Computed values

Compound	Space group	Functional	Result
BaPbI4	C2/m	r2SCAN+rVV10	unit cell volume (Z = 2) 561.6 Å³; volume per atom 46.80 Å³
Pb4SnTeS4	R3m	r2SCAN	unit cell volume (hexagonal axes, Z = 3) 831.0 Å³
CdZnTe2	Pmm2	r2SCAN	unit cell volume (12 atoms) 381.5 Å³
NaTlIBr	R3m	r2SCAN+rVV10	unit cell volume (hexagonal axes, Z = 3) 403.8 Å³
V6CuAg3	Amm2	PET-OMat-S (machine-learned potential)	unit cell volume 293.5 Å³; number of formula units Z 2
epsilon-TaN	P-62m	PET-OMAD-S (machine-learned potential)	unit cell volume (Z = 3) 67.48 Å³; volume per atom 11.25 Å³
ZrNi2Ge2	I4/mmm	r2SCAN	unit cell volume 146.5 Å³; number of formula units Z 2
CsCl-type ZrRu	-	PBE0	unit cell volume (2 atoms) 34.34 Å³; volume per atom 17.17 Å³
TiNi austenite	-	PBEsol	unit cell volume (Z = 1) 26.17 Å³
ZrWTi2Si4	Pmmm	PET-OMat-S (machine-learned potential)	unit cell volume (Z = 1) 124.4 Å³
Hg2Cd3Se5	Cmc21	r2SCAN+rVV10	unit cell volume 1146 Å³; number of formula units Z 4; volume per atom 28.65 Å³
NiPd	Fd-3m	r2SCAN	unit cell volume (32 atoms) 416.6 Å³